Computed values

r2SCAN gives the Ce4Tm11S22 (100) surface (space group C2/m) (S termination above Tm) a work function of 3.99 eV.